DFT results

According to r²SCAN shifted to the HSE06 gap, Cu2HgSiSeS3 [Cm, No. 8] has a zero-frequency electronic refractive index of 2.78, an electronic dielectric constant of 7.74, an index of refraction at 589 nm of 3.05, a birefringence Δn at long wavelengths of 0.115, a 589 nm birefringence of 0.236 and a direct absorption edge (α = 1 μm⁻¹) of 1.44 eV.

According to r²SCAN shifted to the HSE06 gap, SrSO3 [P21/m, No. 11] has a zero-frequency electronic refractive index of 1.74, an electronic dielectric constant of 3.04, an index of refraction at 589 nm of 1.76, a birefringence Δn at long wavelengths of 0.099, a 589 nm birefringence of 0.104 and an Abbe number Vd of 54.

According to r²SCAN shifted to the HSE06 gap, anticotunnite Li2S has a zero-frequency electronic refractive index of 2.04, an electronic dielectric constant of 4.17, an index of refraction at 589 nm of 2.10, a birefringence Δn at long wavelengths of 0.011, a 589 nm birefringence of 0.014 and an Abbe number Vd of 24.

At the r²SCAN shifted to the HSE06 gap level, TmTiO3Cl [C2/m, No. 12] shows a zero-frequency electronic refractive index of 2.02, an electronic dielectric constant of 4.07, an index of refraction at 589 nm of 2.06, a birefringence Δn at long wavelengths of 0.062, a 589 nm birefringence of 0.070 and an Abbe number Vd of 32.

According to r²SCAN+U shifted to the HSE06 gap, MgCoO3 [P-1, No. 2] has a zero-frequency electronic refractive index of 2.49, an electronic dielectric constant of 6.19, an index of refraction at 589 nm of 2.71, a birefringence Δn at long wavelengths of 0.271, a 589 nm birefringence of 0.342 and an Abbe number Vd of 7.6.

According to r²SCAN+rVV10 shifted to the HSE06 gap, C12H16Cl2MnN2O3 [P-1, No. 2] has a zero-frequency electronic refractive index of 1.67, an electronic dielectric constant of 2.78, an index of refraction at 589 nm of 1.69, a birefringence Δn at long wavelengths of 0.160, a 589 nm birefringence of 0.174 and an Abbe number Vd of 36.

According to r²SCAN+U+rVV10 shifted to the HSE06 gap, WOCl3 [P42/mnm, No. 136] has a zero-frequency electronic refractive index of 2.26, an electronic dielectric constant of 5.12, an index of refraction at 589 nm of 2.52, a birefringence Δn at long wavelengths of 0.099, a 589 nm birefringence of 0.128 and a direct absorption edge (α = 1 μm⁻¹) of 1.57 eV.

According to r²SCAN+rVV10 shifted to the HSE06 gap, AgGa2Te3I [Cm, No. 8] has a zero-frequency electronic refractive index of 2.76, an electronic dielectric constant of 7.61, an index of refraction at 589 nm of 3.12, a birefringence Δn at long wavelengths of 0.033, a 589 nm birefringence of 0.331 and a direct absorption edge (α = 1 μm⁻¹) of 1.72 eV.